Compound & Space group & Method & Remark & Result \\
\hline
RaBi2F8 & C2/m & r2SCAN meta-GGA & - & E_hull 0.0 meV per atom; E_coh 4.23 eV atom⁻¹; ρ_calc 7.68 g/cm3; formation energy E_f calculated with spin–orbit coupling (SOC) -2.933 eV atom⁻¹ \\
MgCo5MnO12 & P1 & r²SCAN+U+rVV10 & - & E_hull 133 meV per atom; ρ_calc 5.01 g/cm3 \\
C3H5N4NaO6 & P21/c & r²SCAN+rVV10 & - & E_hull 520 meV per atom; E_coh 4.28 eV atom⁻¹; ρ_calc 1.94 g/cm3 \\
KBC9N3F5 & P21/c & r2SCAN meta-GGA & - & E_hull 623 meV per atom; E_coh 5.50 eV atom⁻¹; ρ_calc 1.74 g/cm3 \\
TlHoGeBr6 & P312 & r²SCAN+rVV10 & 4f levels left out & E_hull 28 meV per atom; ρ_calc 4.93 g/cm3; formation energy E_f calculated with spin–orbit coupling (SOC) -1.314 eV atom⁻¹ \\
GaGeV8S16 & P-4m2 & r2SCAN meta-GGA & - & E_hull 2 meV per atom; E_coh 4.60 eV atom⁻¹; ρ_calc 3.81 g/cm3 \\
AuInS2 & P2/c & r2SCAN meta-GGA & - & E_hull 30 meV per atom; E_coh 3.44 eV atom⁻¹; ρ_calc 6.90 g/cm3; formation energy E_f calculated with spin–orbit coupling (SOC) -0.492 eV atom⁻¹ \\
GdMgB5O10 & P21/c & r2SCAN meta-GGA & - & E_hull 0.0 meV per atom; E_coh 6.72 eV atom⁻¹; ρ_calc 4.30 g/cm3 \\
C15H11NOS2 & P-1 & r²SCAN+rVV10 & - & E_hull 196 meV per atom; E_coh 5.21 eV atom⁻¹; ρ_calc 1.51 g/cm3 \\
K2InPuCl6 & P21/c & r²SCAN+U & - & E_hull 44 meV per atom; ρ_calc 3.34 g/cm3 \\
RbReH2Cl8 & P-1 & r²SCAN+rVV10 & - & E_hull 30 meV per atom; E_coh 3.04 eV atom⁻¹; ρ_calc 3.07 g/cm3; formation energy E_f calculated with spin–orbit coupling (SOC) -1.043 eV atom⁻¹ \\
Tl4CeY3S8 & R-3m & r²SCAN+rVV10 & - & E_hull 5 meV per atom; E_coh 4.93 eV atom⁻¹; ρ_calc 5.83 g/cm3; formation energy E_f calculated with spin–orbit coupling (SOC) -1.677 eV atom⁻¹ \\
Na3Fe2SbO6 & C2/m & r²SCAN+U & - & E_hull 0.0 meV per atom; ρ_calc 4.84 g/cm3; formation energy E_f calculated with spin–orbit coupling (SOC) -1.786 eV atom⁻¹ \\
RbPaNpO6 & Imma & r2SCAN meta-GGA & - & E_hull 63 meV per atom; E_coh 6.36 eV atom⁻¹; ρ_calc 6.15 g/cm3; formation energy E_f calculated with spin–orbit coupling (SOC) -3.237 eV atom⁻¹ \\
CsMgScTe3 & Cmcm & r²SCAN+rVV10 & - & E_hull 18 meV per atom; E_coh 3.73 eV atom⁻¹; ρ_calc 4.63 g/cm3; formation energy E_f calculated with spin–orbit coupling (SOC) -1.333 eV atom⁻¹ \\
Rb2KHTe & P4/mmm & r²SCAN+rVV10 & - & E_hull 8 meV per atom; E_coh 2.35 eV atom⁻¹; ρ_calc 3.44 g/cm3; formation energy E_f calculated with spin–orbit coupling (SOC) -0.858 eV atom⁻¹ \\